Calculated properties

trigonal In-Sn-Pb compound In7SnPb (P312) was studied in LDA (VWN) (remark: doubtful: it includes the strain energy of another functional's geometry), where its energy relative to the composition-weighted average of In7Sn2 and In7Pb2 in their P-31m forms equals 1.282 meV per atom.